## B2 MoW in Pm-3m
DFT (PBE) results
unit cell volume: 31.83 Å³
number of formula units Z: 1
volume per atom: 15.92 Å³